According to r2SCAN with spin–orbit coupling, electron transport in orthorhombic CoTiAs in Pnma (remark: The undoped crystal's own electrons and holes change the coefficient by 10 μV/K or more up to 10²⁰ per cm³ at 300 K, up to 10²¹ at 600 K and up to 10²¹ at 900 K, and the second set's often at heavier doping and lower temperature too. Those values hang on the overlap, and on giving electrons and holes the same relaxation time. r2SCAN can close a real gap. HSE06 gives these bands no gap) has a Seebeck coefficient at 900 K (doping 1e+18 per cm³) of -8 μV/K, a Seebeck coefficient at 900 K (doping 1e+19 per cm³) of -8 μV/K, a Seebeck coefficient at 900 K (doping 1e+20 per cm³) of -11 μV/K and a Seebeck coefficient at 900 K (doping 1e+21 per cm³) of -34 μV/K. At the HSE06 with spin–orbit coupling level, holes in trigonal Mg5BaSb4 in P-3m1 shows a Seebeck coefficient at 900 K (doping 1e+19 per cm³) of 333 μV/K, a Seebeck coefficient at 900 K (doping 1e+20 per cm³) of 183 μV/K and a Seebeck coefficient at 900 K (doping 1e+21 per cm³) of 68 μV/K.